First-principles data

[HSE06+SOC] hexagonal LiCdBO₃, p-type carriers: maximum power factor divided by relaxation time at 300 K = 5.6 ×10¹⁰ W/(m K² s), maximum power factor divided by relaxation time at 600 K = 12 ×10¹⁰ W/(m K² s), maximum power factor divided by relaxation time at 900 K = 15 ×10¹⁰ W/(m K² s)
[r2SCAN+SOC] Ruddlesden–Popper Nd₂Ti₂O₅S₂, p-type carriers (remark: The undoped crystal's own electrons and holes change the coefficient by 10 μV/K or more up to 10¹⁸ per cm³ at 900 K, and the second set's often at heavier doping and lower temperature too. Those values hang on the gap, and on giving electrons and holes the same relaxation time. r2SCAN usually makes a gap too narrow. In the DFT code and without spin-orbit coupling, HSE06 gives these bands a gap of 2.02 eV): maximum power factor divided by relaxation time at 300 K = 4.5 ×10¹⁰ W/(m K² s), maximum power factor divided by relaxation time at 600 K = 16 ×10¹⁰ W/(m K² s), maximum power factor divided by relaxation time at 900 K = 34 ×10¹⁰ W/(m K² s)
[HSE06+SOC] BaYAgS₃ (Cmcm), p-type carriers: maximum power factor divided by relaxation time at 300 K = 8.6 ×10¹⁰ W/(m K² s), maximum power factor divided by relaxation time at 600 K = 24 ×10¹⁰ W/(m K² s), maximum power factor divided by relaxation time at 900 K = 37 ×10¹⁰ W/(m K² s)
[HSE06+SOC] YNbPd₂Sn₂ (Pmn2₁), p-type carriers: maximum power factor divided by relaxation time at 300 K = 9.1 ×10¹⁰ W/(m K² s), maximum power factor divided by relaxation time at 600 K = 26 ×10¹⁰ W/(m K² s), maximum power factor divided by relaxation time at 900 K = 42 ×10¹⁰ W/(m K² s)
[HSE06+SOC] CuMg₂InS₄ (I-42m), p-type carriers: maximum power factor divided by relaxation time at 300 K = 24 ×10¹⁰ W/(m K² s), maximum power factor divided by relaxation time at 600 K = 47 ×10¹⁰ W/(m K² s), maximum power factor divided by relaxation time at 900 K = 54 ×10¹⁰ W/(m K² s)
[HSE06+SOC] GeSbS (Pnna), electrons: maximum power factor divided by relaxation time at 300 K = 14 ×10¹⁰ W/(m K² s), maximum power factor divided by relaxation time at 600 K = 34 ×10¹⁰ W/(m K² s), maximum power factor divided by relaxation time at 900 K = 47 ×10¹⁰ W/(m K² s)
[r2SCAN+SOC] TlScS2 (P63/mmc), holes (remark: The undoped crystal's own electrons and holes change the coefficient by 10 μV/K or more up to 10¹⁸ per cm³ at 900 K, and the second set's often at heavier doping and lower temperature too. Those values hang on the gap, and on giving electrons and holes the same relaxation time. r2SCAN usually makes a gap too narrow. HSE06 gives these bands a gap of 1.27 eV): maximum power factor divided by relaxation time at 300 K = 3.5 ×10¹⁰ W/(m K² s), maximum power factor divided by relaxation time at 600 K = 9.0 ×10¹⁰ W/(m K² s)
[r2SCAN+SOC] LaTeF (P6₃/mmc), free carriers (electrons): maximum power factor divided by relaxation time at 300 K = 2.3 ×10¹⁰ W/(m K² s), maximum power factor divided by relaxation time at 900 K = 20 ×10¹⁰ W/(m K² s)
[r2SCAN+SOC] KLaGeS₄ (P2₁), p-type carriers: maximum power factor divided by relaxation time at 300 K = 12 ×10¹⁰ W/(m K² s), maximum power factor divided by relaxation time at 600 K = 19 ×10¹⁰ W/(m K² s), maximum power factor divided by relaxation time at 900 K = 23 ×10¹⁰ W/(m K² s)
[r2SCAN+SOC] ordered Mg₀.₅Cd₀.₅Se₀.₅S₀.₅ (R3m), p-type carriers: peak relaxation-time-normalized power factor at 600 K with S at least 100 μV K⁻¹ in absolute value = 17 ×10¹⁰ W/(m K² s)
[HSE06+SOC] YMoB₄ (Pbam), p-type carriers: maximum power factor divided by relaxation time at 300 K = 18 ×10¹⁰ W/(m K² s), maximum power factor divided by relaxation time at 600 K = 30 ×10¹⁰ W/(m K² s), maximum power factor divided by relaxation time at 900 K = 42 ×10¹⁰ W/(m K² s)
[r2SCAN+SOC] Ba₂Ag₂ZnO₂Se₂ (Cmce), free carriers (electrons): maximum power factor divided by relaxation time at 300 K = 2.1 ×10¹⁰ W/(m K² s), maximum power factor divided by relaxation time at 600 K = 5.7 ×10¹⁰ W/(m K² s), maximum power factor divided by relaxation time at 900 K = 9.7 ×10¹⁰ W/(m K² s)
[r2SCAN+SOC] NbRhGe (Pnma), free carriers (electrons) (remark: The undoped crystal's own electrons and holes change the coefficient by 10 μV/K or more up to 10²¹ per cm³ at 300 K, up to 10²¹ at 600 K and up to 10²¹ at 900 K, and the second set's often at heavier doping and lower temperature too. Those values, of which some even have their sign reversed, hang on the overlap, and on giving electrons and holes the same relaxation time. HSE06 gives these bands no gap): maximum power factor divided by relaxation time at 300 K = 0.80 ×10¹⁰ W/(m K² s), maximum power factor divided by relaxation time at 600 K = 0.78 ×10¹⁰ W/(m K² s), maximum power factor divided by relaxation time at 900 K = 0.58 ×10¹⁰ W/(m K² s)
[HSE06+SOC] Au3AsS3 (R3c), holes: maximum power factor divided by relaxation time at 300 K = 3.6 ×10¹⁰ W/(m K² s), maximum power factor divided by relaxation time at 600 K = 9.4 ×10¹⁰ W/(m K² s), maximum power factor divided by relaxation time at 900 K = 14 ×10¹⁰ W/(m K² s)
[HSE06+SOC] Sn₂OF₂ (C2/m), p-type carriers: maximum power factor divided by relaxation time at 300 K = 15 ×10¹⁰ W/(m K² s), maximum power factor divided by relaxation time at 600 K = 30 ×10¹⁰ W/(m K² s), maximum power factor divided by relaxation time at 900 K = 43 ×10¹⁰ W/(m K² s)
[r2SCAN+SOC] InGaN2 (I-42d), holes (remark: The undoped crystal's own electrons and holes change the coefficient by 10 μV/K or more up to 10¹⁹ per cm³ at 900 K, and the second set's often at heavier doping and lower temperature too. Those values hang on the gap, and on giving electrons and holes the same relaxation time. r2SCAN usually makes a gap too narrow. HSE06 gives these bands a gap of 1.50 eV): maximum power factor divided by relaxation time at 300 K = 20 ×10¹⁰ W/(m K² s), maximum power factor divided by relaxation time at 600 K = 54 ×10¹⁰ W/(m K² s), maximum power factor divided by relaxation time at 900 K = 90 ×10¹⁰ W/(m K² s)
[HSE06+SOC] Hf2RuPdSb2 (I-42d), electrons: maximum power factor divided by relaxation time at 300 K = 6.3 ×10¹⁰ W/(m K² s), maximum power factor divided by relaxation time at 600 K = 18 ×10¹⁰ W/(m K² s), maximum power factor divided by relaxation time at 900 K = 33 ×10¹⁰ W/(m K² s)
[r2SCAN+SOC] ordered AgInTe₁.₅Se₀.₅ (C2), p-type carriers (remark: The undoped crystal's own electrons and holes change the coefficient by 10 μV/K or more up to 10¹⁸ per cm³ at 600 K and up to 10¹⁹ at 900 K, and the second set's often at heavier doping and lower temperature too. Those values, of which some even have their sign reversed, hang on the gap, and on giving electrons and holes the same relaxation time. r2SCAN usually makes a gap too narrow. HSE06 gives these bands a gap of 0.79 eV): maximum power factor divided by relaxation time at 300 K = 5.4 ×10¹⁰ W/(m K² s), maximum power factor divided by relaxation time at 600 K = 17 ×10¹⁰ W/(m K² s), maximum power factor divided by relaxation time at 900 K = 30 ×10¹⁰ W/(m K² s)
[HSE06+SOC] Sr₃Ga₃SbSi₂O₁₄ (P321), free carriers (electrons): maximum power factor divided by relaxation time at 300 K = 2.7 ×10¹⁰ W/(m K² s), maximum power factor divided by relaxation time at 600 K = 7.4 ×10¹⁰ W/(m K² s), maximum power factor divided by relaxation time at 900 K = 13 ×10¹⁰ W/(m K² s)
[r2SCAN+SOC] monoclinic RbTaO₃ (C2/m), free carriers (electrons) (remark: The electrons are so heavy that they may hop rather than move in bands, which the calculation assumes): maximum power factor divided by relaxation time at 300 K = 4.5 ×10¹⁰ W/(m K² s), maximum power factor divided by relaxation time at 600 K = 3.8 ×10¹⁰ W/(m K² s), maximum power factor divided by relaxation time at 900 K = 2.9 ×10¹⁰ W/(m K² s)
[HSE06+SOC] strontium ye'elimite (Sr₄Al₆O₁₂(SO₄)) (I-43m), free carriers (electrons): maximum power factor divided by relaxation time at 300 K = 3.0 ×10¹⁰ W/(m K² s), maximum power factor divided by relaxation time at 600 K = 8.2 ×10¹⁰ W/(m K² s), maximum power factor divided by relaxation time at 900 K = 15 ×10¹⁰ W/(m K² s)
[r2SCAN+SOC] Ca₇NbSi₂N₉ (P2₁/m), free carriers (electrons): maximum power factor divided by relaxation time at 300 K = 5.0 ×10¹⁰ W/(m K² s), maximum power factor divided by relaxation time at 600 K = 12 ×10¹⁰ W/(m K² s), maximum power factor divided by relaxation time at 900 K = 18 ×10¹⁰ W/(m K² s)
[r2SCAN+SOC] ordered Cd₀.₅Zn₀.₅S (Pna2₁), free carriers (electrons): maximum power factor divided by relaxation time at 300 K = 1.7 ×10¹⁰ W/(m K² s), maximum power factor divided by relaxation time at 600 K = 4.7 ×10¹⁰ W/(m K² s), maximum power factor divided by relaxation time at 900 K = 8.4 ×10¹⁰ W/(m K² s)
[r2SCAN+SOC] MgS (R3m), p-type carriers: maximum power factor divided by relaxation time at 300 K = 7.1 ×10¹⁰ W/(m K² s)